Calculations on an Ag atom occupying a Pd lattice site (site 1 of 2) in D022 NbPd₃ (1 of 27 replaced) with HSE06 yield a substitution energy of 1.22 eV. Calculations on Fe substituting for Ga (site 2 of 2) in Ga2Al3BN6 (R3) (1 in 8) with MACE-MPA-0 (machine-learned potential) yield a substitution energy of 1.99 eV. With r²SCAN+D3(BJ), we obtain for a Te atom occupying a Se lattice site (site 3 of 4) in trigonal Mo₃ReS₄Se₄ (P3m1, trigonal) (1 of 12 replaced) a substitution energy of 0.85 eV. Calculations on a Co atom occupying a Ni lattice site (5-fold site) in orthorhombic SrNi₂Ga₂ (Cmme, orthorhombic) (1 of 12 replaced) with r²SCAN+rVV10 yield a substitution energy of 0.85 eV. Calculations on a Nb atom occupying a Sr lattice site in perovskite strontium ferrate(IV) (1 of 8 replaced) with r²SCAN (remark: doubtful) yield a substitution energy of 0.85 eV. Calculations on a Zn atom occupying a Pt lattice site in cubic PtAg₃ (Pm3̄m, cubic) (1 of 8 replaced) with vdW-DF2 (remark: doubtful: it includes the strain energy of another functional's geometry) yield a substitution energy of -0.01 eV. With BEEF-vdW, we obtain for Mg substituting for P in Ag3PS4 (Pmn21) (1 in 4) (remark: doubtful: it includes the strain energy of another functional's geometry) a substitution energy of 0.72 eV. Calculations on Zn substituting for Cu in LaYAgCu (P4mm) (1 in 8) with HSE06 (remark: doubtful: it includes the strain energy of another functional's geometry) yield a substitution energy of -0.31 eV. With vdW-DF-cx, we obtain for a Ga atom occupying a Fe lattice site in tetragonal FeIrO₄ (I4₁md, tetragonal) (1 of 4 replaced) (remark: doubtful: it includes the strain energy of another functional's geometry) a substitution energy of -0.65 eV. Calculations on a S atom occupying a Se lattice site in zinc-blende mercury selenide (F4̄3m, cubic) (1 of 27 replaced) with PBEsol yield a substitution energy of 0.05 eV. Calculations on a Bi atom occupying a Te lattice site (site 2 of 3) in monoclinic Zn₂STe (Cm, monoclinic) (1 of 9 replaced) with HSE06 yield a substitution energy of 2.16 eV. With SevenNet-0 (machine-learned potential), we obtain for a Pb atom occupying an As lattice site (site 2 of 5) in monoclinic BeAs₂ (C2/c, monoclinic) (1 of 16 replaced) a substitution energy of 0.91 eV. Calculations on a Ga atom occupying an Al lattice site in MoSi2-type Au₂Al (I4/mmm, tetragonal) (1 of 16 replaced) with r²SCAN+SOC (remark: doubtful: it includes the strain energy of another functional's geometry) yield a substitution energy of 0.84 eV. With r²SCAN, we obtain for an Au atom occupying a Ni lattice site in rhombohedral LaNiCuGa (R3m, rhombohedral) (1 of 8 replaced) a substitution energy of -0.24 eV. With r²SCAN-L, we obtain for a Te atom occupying a Si lattice site in magnesium metasilicate ilmenite (1 of 8 replaced) (remark: doubtful: it includes the strain energy of another functional's geometry) a substitution energy of 7.92 eV. With BEEF-vdW, we obtain for a W atom occupying a vanadium lattice site in orthorhombic MgVO₃ (Cmcm, orthorhombic) (1 of 8 replaced) (remark: doubtful: it includes the strain energy of another functional's geometry) a substitution energy of 3.18 eV.